Simulation summary

At the r²SCAN+rVV10 level, SnS2 in R-3m (at 300 K) shows a third- to second-order force ratio F_3/F_2 in percent at classical thermal displacements of 16, a 4ph percentage of the scattering rate of heat-carrying modes of 4 and a percent of lattice heat conduction due to interband phonon tunneling of 1.
At the r2SCAN meta-GGA level, D019 Mn3Ga in P63/mmc (at 600 K) shows a third- to second-order force ratio F_3/F_2 in percent at classical thermal displacements of 24, a 4ph percentage of the scattering rate of heat-carrying modes of 23 and a percent of lattice heat conduction due to interband phonon tunneling of 9.
At the r2SCAN meta-GGA level, PbAs₂O₆ in P3̄1m (at 300 K) shows a third- to second-order force ratio F_3/F_2 in percent at classical thermal displacements of 11, a 4ph percentage of the scattering rate of heat-carrying modes of 8 and a percent of lattice heat conduction due to interband phonon tunneling of 3.
At the r²SCAN+U level, BaMnAs₂O₈ in C2/m (at 600 K) shows a third- to second-order force ratio F_3/F_2 in percent at classical thermal displacements of 21, a 4ph percentage of the scattering rate of heat-carrying modes of 27 and a percent of lattice heat conduction due to interband phonon tunneling of 34.
According to r2SCAN meta-GGA, ZnSiAsP in I212121 (at 300 K) has a third- to second-order force ratio F_3/F_2 in percent at classical thermal displacements of 16, a 4ph percentage of the scattering rate of heat-carrying modes of 6 and a percent of lattice heat conduction due to interband phonon tunneling of 0.00.
According to r²SCAN+U, MoCrF₆ in R3̄ (at 600 K) has a third- to second-order force ratio F_3/F_2 in percent at classical thermal displacements of 26, a 4ph percentage of the scattering rate of heat-carrying modes of 15 and a percent of lattice heat conduction due to interband phonon tunneling of 9.
According to r2SCAN meta-GGA, Mn₂Ba₃S₇ in I4/mmm (at 300 K) has a third- to second-order force ratio F_3/F_2 in percent at classical thermal displacements of 25, a 4ph percentage of the scattering rate of heat-carrying modes of 12 and a percent of lattice heat conduction due to interband phonon tunneling of 22.
According to r²SCAN+rVV10, LiSrBi in Pnma (at 300 K) has a third- to second-order force ratio F_3/F_2 in percent at classical thermal displacements of 19, a 4ph percentage of the scattering rate of heat-carrying modes of 17 and a percent of lattice heat conduction due to interband phonon tunneling of 3.
According to r2SCAN meta-GGA, IrCuSr₃O₆ in C2/c (at 600 K) has a third- to second-order force ratio F_3/F_2 in percent at classical thermal displacements of 23, a 4ph percentage of the scattering rate of heat-carrying modes of 7 and a percent of lattice heat conduction due to interband phonon tunneling of 20.
According to r2SCAN meta-GGA, SnSi2S6 in C2/c (at 300 K) has a third- to second-order force ratio F_3/F_2 in percent at classical thermal displacements of 16, a 4ph percentage of the scattering rate of heat-carrying modes of 15 and a percent of lattice heat conduction due to interband phonon tunneling of 5.
At the r²SCAN+rVV10 level, In₃Se₄ in R3̄m (at 300 K) shows a third- to second-order force ratio F_3/F_2 in percent at classical thermal displacements of 22, a 4ph percentage of the scattering rate of heat-carrying modes of 20 and a percent of lattice heat conduction due to interband phonon tunneling of 14.
According to r²SCAN+rVV10, Pd₃P₂Se₆S₂ in P3̄m1 (at 600 K) has a third- to second-order force ratio F_3/F_2 in percent at classical thermal displacements of 25, a 4ph percentage of the scattering rate of heat-carrying modes of 17 and a percent of lattice heat conduction due to interband phonon tunneling of 11.
At the r²SCAN+U level, TiAl₂MnO₆ in R3 (at 300 K) shows a third- to second-order force ratio F_3/F_2 in percent at classical thermal displacements of 13, a 4ph percentage of the scattering rate of heat-carrying modes of 4 and a percent of lattice heat conduction due to interband phonon tunneling of 5.
According to r2SCAN meta-GGA, ZrEuS₃ in Pnma (at 600 K) has a third- to second-order force ratio F_3/F_2 in percent at classical thermal displacements of 26, a 4ph percentage of the scattering rate of heat-carrying modes of 22 and a percent of lattice heat conduction due to interband phonon tunneling of 26.
At the r2SCAN meta-GGA level, BaZn₂As₂O₈ in R3̄ (at 600 K) shows a third- to second-order force ratio F_3/F_2 in percent at classical thermal displacements of 23, a 4ph percentage of the scattering rate of heat-carrying modes of 20 and a percent of lattice heat conduction due to interband phonon tunneling of 37.
At the r²SCAN+rVV10 level, SnSrOTe in Pnma (at 300 K) shows a third- to second-order force ratio F_3/F_2 in percent at classical thermal displacements of 20, a 4ph percentage of the scattering rate of heat-carrying modes of 13 and a percent of lattice heat conduction due to interband phonon tunneling of 12.
At the r2SCAN meta-GGA level, BiCu₂O₆As in Pnma (at 600 K) shows a third- to second-order force ratio F_3/F_2 in percent at classical thermal displacements of 24, a 4ph percentage of the scattering rate of heat-carrying modes of 25 and a percent of lattice heat conduction due to interband phonon tunneling of 33.
According to r²SCAN+U, NiGeB₂O₆ in R3̄ (at 600 K) has a third- to second-order force ratio F_3/F_2 in percent at classical thermal displacements of 17, a 4ph percentage of the scattering rate of heat-carrying modes of 7 and a percent of lattice heat conduction due to interband phonon tunneling of 5.
At the r2SCAN meta-GGA level, alpha-Gd₂NCl₃ (at 300 K) shows a third- to second-order force ratio F_3/F_2 in percent at classical thermal displacements of 16, a 4ph percentage of the scattering rate of heat-carrying modes of 10 and a percent of lattice heat conduction due to interband phonon tunneling of 16.
At the r2SCAN meta-GGA level, NaSrRhH6 in F-43m (at 300 K) shows a third- to second-order force ratio F_3/F_2 in percent at classical thermal displacements of 19, a 4ph percentage of the scattering rate of heat-carrying modes of 15 and a percent of lattice heat conduction due to interband phonon tunneling of 4.
According to r2SCAN meta-GGA, AlCs₂P₃O₁₀ in P2₁/c (at 600 K) has a third- to second-order force ratio F_3/F_2 in percent at classical thermal displacements of 19, a 4ph percentage of the scattering rate of heat-carrying modes of 32 and a percent of lattice heat conduction due to interband phonon tunneling of 74.
According to r2SCAN meta-GGA, AlScLa₂S₆ in P2₁/c (at 600 K) has a third- to second-order force ratio F_3/F_2 in percent at classical thermal displacements of 25, a 4ph percentage of the scattering rate of heat-carrying modes of 12 and a percent of lattice heat conduction due to interband phonon tunneling of 33.
At the r²SCAN+U level, RhGaCoO₄ in P4₁22 (at 600 K) shows a third- to second-order force ratio F_3/F_2 in percent at classical thermal displacements of 20, a 4ph percentage of the scattering rate of heat-carrying modes of 6 and a percent of lattice heat conduction due to interband phonon tunneling of 5.
According to r²SCAN+U, NaLiNiPO₄F in P2₁/c (at 300 K) has a third- to second-order force ratio F_3/F_2 in percent at classical thermal displacements of 15, a 4ph percentage of the scattering rate of heat-carrying modes of 18 and a percent of lattice heat conduction due to interband phonon tunneling of 25.